trigonal Ag2BaS2(0001) on orthorhombic Ag3PS4(010)
functional: r2SCAN+rVV10 with HSE06 band edges
valence-band edge of Ag2BaS2 above that of Ag3PS4: -0.03 eV
conduction-band edge of Ag2BaS2 above that of Ag3PS4: -0.34 eV

Fe2Ni9Sb (space group P4/mmm)
functional: r²SCAN
average Bader volume of Fe: 10.2 Å^3
average Bader volume of Ni: 11.2 Å^3
average Bader volume of Sb: 16.0 Å^3

LiBiPt2O4 (space group P4/nmm, No. 129)
functional: r2SCAN shifted to the HSE06 gap
long-wavelength limit of the optical refractive index n_∞: 2.93
ion-clamped dielectric constant: 8.57
real part of the complex refractive index at 589 nm: 3.50
long-wavelength refractive-index anisotropy: 0.140
optical anisotropy Δn (589 nm): 0.437
optical absorption edge at 1 μm⁻¹ (direct transitions only): 2.06 eV

Ti(PO4)F (space group C2/c), holes
functional: r2SCAN+SOC
(S²σ/τ)_max at T = 300 K: 16 ×10¹⁰ W/(m K² s)
(S²σ/τ)_max at T = 600 K: 23 ×10¹⁰ W/(m K² s)
(S²σ/τ)_max at T = 900 K: 27 ×10¹⁰ W/(m K² s)

MgCu5Zn4 (space group P4/mmm)
functional: r²SCAN
reflectance trough wavelength: 530 nm
minimum reflectance of the dip: 47 %

Sc7Sn3N2 (space group Cmmm)
functional: r²SCAN
nitrogen 2p occupation number per atom: 4.2
DOS-weighted average of E − E_F over occupied N 2p states: -4.64 eV

AgGa5Te8 (space group C2, No. 5), holes in the valence band
functional: r2SCAN+SOC
remark: The undoped crystal's own electrons and holes change the coefficient by 10 μV/K or more up to 10¹⁸ per cm³ at 300 K, up to 10¹⁹ at 600 K and up to 10²⁰ at 900 K, and the second set's often at heavier doping and lower temperature too. Those values, of which some even have their sign reversed, hang on the gap, and on giving electrons and holes the same relaxation time. r2SCAN usually makes a gap too narrow. HSE06 gives these bands a gap of 0.56 eV
maximum power factor per unit relaxation time (PF/τ) for Seebeck magnitudes ≥ 100 μV/K at 300 K: 6.2 ×10¹⁰ W/(m K² s)

SrCa2WN4 (space group Pmn21, No. 31)
functional: r²SCAN
mean force-constant self-term for Sr: 123 N/m
mean force-constant self-term for Ca: 140 N/m
mean force-constant self-term for W: 765 N/m
mean force-constant self-term for N: 240 N/m

CaZrGe2O7 (space group C2), electrons
functional: r2SCAN+SOC
Seebeck coefficient S at T = 600 K and doping concentration 1e+18 cm⁻³: -500 uV/K
Seebeck coefficient S at T = 600 K and doping concentration 1e+19 cm⁻³: -304 uV/K
Seebeck coefficient S at T = 600 K and doping concentration 1e+20 cm⁻³: -130 uV/K
Seebeck coefficient S at T = 600 K and doping concentration 1e+21 cm⁻³: -55 uV/K

Na4Au2BiSb (space group Amm2, No. 38)
functional: r2SCAN shifted to the HSE06 gap+SOC
calculated energy difference ΔE (absorption onset minus band gap): 0.13 eV
optical absorption edge at 10 μm⁻¹ (direct transitions only): 0.88 eV
coefficient of direct absorption for 589 nm light: 45 per μm
ideal PCE at 0.5 μm absorber thickness (direct transitions only): 11.1 %

Fe2NiAuN (space group P4/mmm, No. 123)
functional: r²SCAN
logarithmic volume derivative of the magnetic moment: 0.69
hydrostatic bulk modulus: 188 GPa

C14H16N2O5S (space group P-1, No. 2)
functional: r2SCAN+rVV10
distance to the convex hull: 204 meV per atom
cohesive energy E_c: 4.84 eV/atom
mass per unit volume: 1.51 g cm⁻³

GaAsP (P fraction 0.1875)–GaAs heterointerface, coherently strained to (001)-oriented GaAs
functional: HSE06+SOC
conduction-band edge of GaAs above that of GaAs0.8125P0.1875: -0.099 eV
valence-band edge of GaAs0.8125P0.1875 above that of GaAs: -0.056 eV
calculated bandgap of GaAs0.8125P0.1875: 1.459 eV
calculated bandgap of GaAs: 1.304 eV

InSbTe3 (space group Pnma, No. 62)
functional: r2SCAN+rVV10
electric field gradient V_zz at In: -10.3 ×10²¹ V/m²
η_Q(In): 0.38
In NQCC (absolute value): 193 MHz
highest zero-field quadrupole resonance frequency of the In nuclei: 31.8 MHz
electric field gradient V_zz at Sb: -17.2 ×10²¹ V/m²
η_Q(Sb): 0.12

alpha-Al2O3 (space group R-3c, No. 167), Cu in an interstitial position paired with substitutional Ca on the Al site
functional: HSE
remark: Ca_Al–Cu_i(+3) may not be converged
(2+/3+) defect level above the top of the valence band: 0.23 eV
(2+/3+) defect level below the bottom of the conduction band: 7.87 eV

Ti2GaN (space group R3m, No. 160)
functional: SevenNet-l3i5 (machine-learned potential)
lowest ω_opt(Γ) (< 0 if imaginary): 104.2 cm^-1

K2SeI4 (space group I4/mmm, No. 139)
functional: DD-r2SCANH
calculated minimum direct energy gap: 3.217 eV

Tl3TaSe4 (space group I-43m)
functional: WC
formation energy per atom: -0.51 eV/atom

Y4CoSn8 (space group Pmm2, No. 25)
functional: r²SCAN
distance to the convex hull: 27 meV per atom
cohesive energy E_c: 4.20 eV/atom
mass per unit volume: 6.98 g cm⁻³
formation energy E_f calculated with spin–orbit coupling (SOC): -0.564 eV/atom

Zr3Al3Si2 (space group P-62m, No. 189)
functional: r²SCAN
worst-axis resistivity scaling figure of merit ρ_0 × λ: 72.7 ×10⁻¹⁶ Ω m²

body-centered cubic Sr, ε_biax = +1.5% in the (111) plane
functional: PET-OMAD-S (machine-learned potential)
strain energy E_s: 2.444 meV per atom
avg. in-plane stress (+ = tension): 0.498 GPa

MgZnLa2In2 (space group Cmcm, No. 63)
functional: GGA-PBEsol
remark: doubtful: it relaxed to a cell whose proportions differ from the given one's by over 8%
formation energy per atom: -0.34 eV/atom

ordered PdIn0.5Ga0.5 (space group P21, No. 4)
functional: r²SCAN
volume-normalized absorption cross section of a small nanosphere in water (400–700 nm): 16 μm²/μm³
volume-normalized absorption cross section of a small nanosphere in water (700–1350 nm): 5.4 μm²/μm³

Cs3AuF8 (space group P63mc)
functional: r²SCAN
average volume per atom: 21.2 Å³/atom